DFT results

r2SCAN+U run on Nb2Co2SrO8 (I41/acd, #142) finished: conventional cell volume = 1384 Å³, number of atoms in the cell = 104, volume per atom = 13.31 Å³